First-principles data

- ZrNbNi6 (P-6m2): DFT-r2SCAN volume of the unit cell (8 atoms) 99.12 Å³, volume per atom 12.39 Å³
- rhombohedral ZnSb₂Se (No. 160): HSE06+D3(BJ) unit-cell volume (hexagonal axes) 325.7 Å³, number of formula units Z 3
- orthorhombic LaY₁₄In intermetallic (No. 38): DFT-r2SCAN unit cell volume (Z = 2) 1050 Å³
- Hg2TeO4 (P2/c): MACE-MPA-0+D3(BJ) (machine-learned potential) cell volume 278.8 Å³, number of formula units Z 2
- monoclinic Sb₂TeS₂ (No. 6): r2SCAN+rVV10 unit cell volume (Z = 2) 277.5 Å³, volume per atom 27.75 Å³
- CdMnTe2 (Cm): DFT-PBE conventional cell volume 271.3 Å³, number of atoms in the cell 8
- spinel Tm₂CdS₄: vdW-DF3-opt2 cell volume 1360 Å³, number of formula units Z 8
- FeCo3N (R-3m): DFT-r2SCAN unit cell volume (hexagonal axes, Z = 3) 154.5 Å³
- Mg2Zn3SeTe4 (Imm2): PET-MAD-S 1.6 (machine-learned potential) unit cell volume (20 atoms) 582.4 Å³
- Ti₂InN MAX phase: PET-MAD-S 1.6 (machine-learned potential) volume of the conventional unit cell 115.3 Å³, number of formula units Z 2
- rhombohedral In₃P₆N₁₃ (No. 160): DFT-r2SCAN volume of the unit cell (hexagonal axes) 842.2 Å³, number of atoms in the cell 66
- cubic Ni₃CuBe₄ intermetallic (No. 229): DFT-r2SCAN unit cell volume (16 atoms) 142.4 Å³, volume per atom 8.900 Å³